Simulation summary

At the HSE06 level, Co1 In1 Mn1 Ni1 in F$\bar{4}$3m, no. 216 shows a cell volume (16 atoms) of 229.3 Å³ and a volume per atom of 14.33 Å³.
According to r²SCAN, Sc4 Se1 Te3 in Fm$\bar{3}$m, no. 225 has a cell volume of 1567 Å³, a number of atoms in the cell of 64 and a volume per atom of 24.48 Å³.
According to PBEsol, Ba1 Ca2 Sr1 Te6 Zn2 in Amm2, no. 38 has a cell volume of 747.5 Å³ and a number of formula units Z of 2.
According to r²SCAN, ScZrOs2 in Fm-3m has a cell volume (Z = 4) of 270.9 Å³.
According to r2SCAN+rVV10, Ge1 In1 P1 S1 in P6$_{3}$mc, no. 186 has a cell volume of 192.9 Å³, a number of atoms in the cell of 8 and a volume per atom of 24.11 Å³.
At the EAM (force field) level, Co1 Cu2 Pt1 in I$\bar{4}$m2, no. 119 shows a cell volume of 94.84 Å³, a number of formula units Z of 2 and a volume per atom of 11.85 Å³.
At the PBEsol level, C3 Nb1 Ta2 in P4/nmm, no. 129 shows a cell volume of 131.7 Å³ and a number of formula units Z of 2.
At the r2SCAN+D3(BJ) level, Hf3 S4 Se4 V1 in Pm, no. 6 shows a cell volume (12 atoms) of 268.3 Å³.
At the SevenNet-l3i5 (machine-learned potential) level, Ba2 Ge1 Pt4 Sb3 in P$\bar{4}$m2, no. 115 shows a cell volume (10 atoms) of 242.3 Å³.
At the r²SCAN level, As1 C1 V3 in Pnma, no. 62 shows a cell volume (20 atoms) of 240.8 Å³.
At the HSE06 level, Co5 Cr2 Mo1 in Cmmm, no. 65 shows a cell volume of 172.6 Å³ and a number of atoms in the cell of 16.
According to MS1, Pt6Te3Se in R3 has a cell volume (hexagonal axes, 30 atoms) of 601.7 Å³.